crystal & space group & theory & elastic tensor component C$_{44}$ [GPa] & ν (Hill average) & longitudinal wave speed c$_{L}$ in a polycrystal [km s⁻¹] & shear sound speed (polycrystalline) [km s⁻¹] & Debye temperature from elastic constants [K] \\
\hline
TiNb$_{2}$N$_{3}$ & P$\bar{6}$m2 & PET-OMAD-S (machine-learned potential) & 147.2 & 0.244 & 8.330 & 4.847 & 736.1 \\